Computed values

compound	symmetry	functional	calculated band gap [eV]
Ca3O6S	Cmc21, no. 36	HSE06	4.4
Pd2InO4	I41/a	HSE06	0.0